First-principles data

DFT-r2SCAN run on O2 Pa2 Se1 (space group P-3m1, #164) finished: number of electrons in occupied 6d states per Pa atom = 1.9, occupied Pa 6d band center relative to the Fermi level = -5.01 eV, number of electrons in occupied 5f states per Pa atom = 1.9, occupied Pa 5f band center relative to the Fermi level = -1.70 eV, number of electrons in occupied 2p states per O atom = 4.5, occupied O 2p band center relative to the Fermi level = -6.78 eV
DFT-r2SCAN run on Ag1 Al3 Ge4 La2 (space group P-4m2, #115) finished: number of electrons in occupied 3p states per Al atom = 1.9, occupied Al 3p band center relative to the Fermi level = -4.68 eV, number of electrons in occupied 4s states per Ge atom = 1.3, occupied Ge 4s band center relative to the Fermi level = -8.96 eV, number of electrons in occupied 4p states per Ge atom = 3.0, occupied Ge 4p band center relative to the Fermi level = -3.42 eV
DFT-r2SCAN run on Li4 Nb1 O6 Rh1 (space group C2, #5) finished: number of electrons in occupied 4d states per Rh atom = 7.3, centroid of the occupied Rh 4d PDOS (E_VBM = 0) = -2.41 eV, number of electrons in occupied 4d states per Nb atom = 2.6, centroid of the occupied Nb 4d PDOS (E_VBM = 0) = -5.02 eV, number of electrons in occupied 2p states per O atom = 5.0, centroid of the occupied O 2p PDOS (E_VBM = 0) = -3.56 eV
DFT-r2SCAN run on Hf1 N6 Ti4 (space group Cmcm, #63) finished: number of electrons in occupied 5d states per Hf atom = 2.0, occupied Hf 5d band center relative to the Fermi level = -4.80 eV, number of electrons in occupied 3d states per Ti atom = 2.3, occupied Ti 3d band center relative to the Fermi level = -4.32 eV, number of electrons in occupied 2p states per N atom = 4.2, occupied N 2p band center relative to the Fermi level = -4.63 eV
r²SCAN+U run on Ca1 Fe1 Ga1 O4 (space group Cmcm, #63) finished: number of electrons in occupied 2p states per O atom = 5.1, centroid of the occupied O 2p PDOS (E_VBM = 0) = -2.02 eV
DFT-r2SCAN run on YbNi2Ge2 (space group I4/mmm) finished: number of electrons in occupied 4s states per Ge atom = 1.3, occupied Ge 4s band center relative to the Fermi level = -9.35 eV, number of electrons in occupied 4p states per Ge atom = 3.0, occupied Ge 4p band center relative to the Fermi level = -3.56 eV
DFT-r2SCAN run on Al1 Hf1 Ni1 Pt1 (space group F-43m, #216) finished: number of electrons in occupied 5d states per Hf atom = 3.1, occupied Hf 5d band center relative to the Fermi level = -3.54 eV, number of electrons in occupied 3d states per Ni atom = 8.9, occupied Ni 3d band center relative to the Fermi level = -1.94 eV, number of electrons in occupied 5d states per Pt atom = 8.9, occupied Pt 5d band center relative to the Fermi level = -4.60 eV
DFT-r2SCAN run on O12 Sb4 Sn1 (space group I4/mmm, #139) finished: number of electrons in occupied 5p states per Sb atom = 1.1, centroid of the occupied Sb 5p PDOS (E_VBM = 0) = -4.97 eV, number of electrons in occupied 2p states per O atom = 5.0, centroid of the occupied O 2p PDOS (E_VBM = 0) = -2.48 eV
DFT-r2SCAN run on Ag5 Au6 Zn1 (space group Cmmm, #65) finished: number of electrons in occupied 4d states per Ag atom = 9.9, occupied Ag 4d band center relative to the Fermi level = -4.71 eV, number of electrons in occupied 5d states per Au atom = 9.8, occupied Au 5d band center relative to the Fermi level = -4.49 eV, number of electrons in occupied 3d states per Zn atom = 10, occupied Zn 3d band center relative to the Fermi level = -7.78 eV
DFT-r2SCAN run on Ga5 Ir4 Ru1 (space group P4/mmm, #123) finished: number of electrons in occupied 4d states per Ru atom = 7.5, occupied Ru 4d band center relative to the Fermi level = -2.33 eV, number of electrons in occupied 5d states per Ir atom = 8.1, occupied Ir 5d band center relative to the Fermi level = -3.54 eV, number of electrons in occupied 4s states per Ga atom = 1.0, occupied Ga 4s band center relative to the Fermi level = -8.46 eV
DFT-r2SCAN run on Hf6PdIn2 (space group P-62m) finished: number of electrons in occupied 5p states per In atom = 2.5, occupied In 5p band center relative to the Fermi level = -2.49 eV
DFT-r2SCAN run on LaAcNb2O8 (space group I-4) finished: number of electrons in occupied 5d states per La atom = 1.0, centroid of the occupied La 5d PDOS (E_VBM = 0) = -2.47 eV, number of electrons in occupied 4f states per La atom = 0.2, centroid of the occupied La 4f PDOS (E_VBM = 0) = -1.56 eV, number of electrons in occupied 6d states per Ac atom = 1.0, centroid of the occupied Ac 6d PDOS (E_VBM = 0) = -2.48 eV
DFT-r2SCAN run on Ga2 Pt1 Rh3 (space group P2/m, #10) finished: number of electrons in occupied 4d states per Rh atom = 8.3, occupied Rh 4d band center relative to the Fermi level = -2.54 eV, number of electrons in occupied 5d states per Pt atom = 8.8, occupied Pt 5d band center relative to the Fermi level = -3.66 eV, number of electrons in occupied 4s states per Ga atom = 1.0, occupied Ga 4s band center relative to the Fermi level = -7.51 eV
DFT-r2SCAN run on Cu3 Ga4 Hf2 (space group Cmce, #64) finished: number of electrons in occupied 4p states per Ga atom = 2.5, occupied Ga 4p band center relative to the Fermi level = -3.60 eV
DFT-r2SCAN run on F8 Sb1 Y1 (space group P21/m, #11) finished: number of electrons in occupied 4d states per Y atom = 0.9, centroid of the occupied Y 4d PDOS (E_VBM = 0) = -2.36 eV, number of electrons in occupied 5s states per Sb atom = 0.6, centroid of the occupied Sb 5s PDOS (E_VBM = 0) = -7.96 eV, number of electrons in occupied 5p states per Sb atom = 0.8, centroid of the occupied Sb 5p PDOS (E_VBM = 0) = -4.81 eV
DFT-r2SCAN run on Pd1 Pt1 Rh1 W1 (space group P4mm, #99) finished: number of electrons in occupied 5d states per W atom = 4.8, occupied W 5d band center relative to the Fermi level = -3.43 eV, number of electrons in occupied 4d states per Rh atom = 8.2, occupied Rh 4d band center relative to the Fermi level = -3.01 eV, number of electrons in occupied 4d states per Pd atom = 9.3, occupied Pd 4d band center relative to the Fermi level = -2.64 eV
r²SCAN+rVV10 run on Li1 Pb2 Sb1 Se4 (space group Imma, #74) finished: number of electrons in occupied 4p states per Se atom = 4.6, occupied Se 4p band center relative to the Fermi level = -2.77 eV
r²SCAN+U run on SrPu(PO4)2 (space group C2/m) finished: number of electrons in occupied 2p states per O atom = 5.0, centroid of the occupied O 2p PDOS (E_VBM = 0) = -2.70 eV
r²SCAN+rVV10 run on LiGa(BO3)(OH)·H2O (space group Cc, #9) finished: number of electrons in occupied 4s states per Ga atom = 0.5, centroid of the occupied Ga 4s PDOS (E_VBM = 0) = -5.80 eV, number of electrons in occupied 4p states per Ga atom = 0.8, centroid of the occupied Ga 4p PDOS (E_VBM = 0) = -3.40 eV, number of electrons in occupied 1s states per H atom = 0.3, centroid of the occupied H 1s PDOS (E_VBM = 0) = -5.67 eV
DFT-r2SCAN run on Ir3 Mg1 Nb2 (space group P4/mmm, #123) finished: number of electrons in occupied 4d states per Nb atom = 4.1, occupied Nb 4d band center relative to the Fermi level = -3.05 eV, number of electrons in occupied 5d states per Ir atom = 8.0, occupied Ir 5d band center relative to the Fermi level = -3.13 eV
DFT-r2SCAN run on VRh4Zn2Sn (space group P4/mmm) finished: number of electrons in occupied 5s states per Sn atom = 1.3, occupied Sn 5s band center relative to the Fermi level = -9.02 eV, number of electrons in occupied 5p states per Sn atom = 2.9, occupied Sn 5p band center relative to the Fermi level = -4.71 eV
DFT-r2SCAN run on sodalite-type Li4Ga3Si3O12Cl finished: number of electrons in occupied 4s states per Ga atom = 0.5, centroid of the occupied Ga 4s PDOS (E_VBM = 0) = -5.65 eV, number of electrons in occupied 4p states per Ga atom = 0.8, centroid of the occupied Ga 4p PDOS (E_VBM = 0) = -3.29 eV, number of electrons in occupied 3p states per Si atom = 0.9, centroid of the occupied Si 3p PDOS (E_VBM = 0) = -3.51 eV
r²SCAN+rVV10 run on As4Te3 (space group R-3m) finished: number of electrons in occupied 4s states per As atom = 1.9, occupied As 4s band center relative to the Fermi level = -11.18 eV, number of electrons in occupied 4p states per As atom = 3.1, occupied As 4p band center relative to the Fermi level = -4.25 eV, number of electrons in occupied 5s states per Te atom = 1.9, occupied Te 5s band center relative to the Fermi level = -11.72 eV
DFT-r2SCAN run on Cu15 Ga1 (space group P4/mmm, #123) finished: number of electrons in occupied 3d states per Cu atom = 9.8, occupied Cu 3d band center relative to the Fermi level = -3.12 eV, number of electrons in occupied 4s states per Ga atom = 1.4, occupied Ga 4s band center relative to the Fermi level = -7.21 eV, number of electrons in occupied 4p states per Ga atom = 2.8, occupied Ga 4p band center relative to the Fermi level = -4.28 eV